First-principles data

## CaMg2Sb2 [P-3m1], (10-11) face
r2SCAN results
E_surf: 0.46 J/m²

## Pb4GeTe5 [I4], (110) face, 14.2 Å thick film
PET-MAD-S 1.6 (machine-learned potential) results
E_surf: 0.27 J/m²

## spinel ZnGa2O4 [Fd-3m], (100) face
r2SCAN results
remark: may be polar
E_surf: 1.89 J/m²

## MnAl2Te4 [I-42m], (103) face, top layer Te, then Al
r2SCAN+rVV10 results
E_surf: 0.54 J/m²

## L12 MgPt3, (111) face, 11.3 Å thick film
r2SCAN+D3(BJ)+SOC results
remark: doubtful: it includes the strain energy of another functional's geometry
E_surf: 2.10 J/m²

## Mn3GaN [Cmcm], (001) face
r2SCAN results
E_surf: 1.54 J/m²

## β-Gd2B4O9, (100) face, top layer a half-occupied layer of B, then O
r2SCAN results
E_surf: 0.89 J/m²

## La5Sn2O12 [C2/m], (111) face
r2SCAN results
E_surf: 0.88 J/m²

## V4SiC2 [Cmcm], (130) face
r2SCAN results
E_surf: 2.00 J/m²

## Mg2NbN3 [Cc], (111) face
r2SCAN results
E_surf: 1.78 J/m²

## Fe2Ni [Pnma], (210) surface
r2SCAN results
E_surf: 2.30 J/m²

## BaSr2BiF4 [P4mm], (101) face
r2SCAN results
E_surf: 0.43 J/m²

## SrCa2N2 [P-3m1], (11-20) face, 11.8 Å thick film
PBEsol+D3 results
remark: doubtful: it includes the strain energy of another functional's geometry
E_surf: 1.40 J/m²

## Nb2V4InSn [Amm2], (013) face
r2SCAN results
E_surf: 1.83 J/m²

## Li2AgSb [F-43m], (100) surface
r2SCAN results
E_surf: 0.69 J/m²

## FeV3O8 [Cm], (010) face, top layer FeV3O8, then FeV3O8
r2SCAN+U results
E_surf: 0.75 J/m²

## Sc2Pd3PtGa2 [P3m1], (01-12) face
r2SCAN results
E_surf: 1.41 J/m²

## Bi2AsTe [R-3m], (10-10) face, 3.9 Å thick film
HSE06 results
remark: doubtful: it includes the strain energy of another functional's geometry
E_surf: 0.33 J/m²

## CsZr4Si4Te4 [Cmmm], (010) face
r2SCAN results
E_surf: 0.22 J/m²

## NbVO5 [P4], (001) surface
r2SCAN+rVV10 results
remark: may be polar
E_surf: 0.81 J/m²

## Mo3In [Pm-3n], (211) face
r2SCAN results
E_surf: 2.50 J/m²

## MgHfIr2 [Fm-3m], (110) face
r2SCAN results
E_surf: 2.32 J/m²

## perovskite CaMoO3, (121) face
r2SCAN results
E_surf: 1.40 J/m²

## Cu6TaNbTe8 [P-4m2], (110) face
r2SCAN+rVV10 results
E_surf: 0.56 J/m²